First-principles data

Q: What does HSE06 with spin–orbit coupling give for CoP₃ (cobalt triphosphide) [#204]?
A: The intrinsic Seebeck coefficient at room temperature is 123 μV/K, the intrinsic Seebeck coefficient at 600 K is 64 μV/K and the intrinsic Seebeck coefficient at 900 K is 54 μV/K.